Calculated properties

DFT (r2SCAN) predicts that ZnCu$_{2}$O$_{4}$ in No. 160 (at 300 K) has a frequency ω at which the normalized cumulative κ$_{L}$ reaches 50% of 64 cm⁻¹ and a frequency ω at which the normalized cumulative κ$_{L}$ reaches 90% of 169 cm⁻¹.
DFT (r2SCAN) gives Dy3CuGeS7 in P63 (absolute temperature 300 K) a frequency ω at which the normalized cumulative κ$_{L}$ reaches 50% of 36 cm⁻¹ and a frequency ω at which the normalized cumulative κ$_{L}$ reaches 90% of 76 cm⁻¹.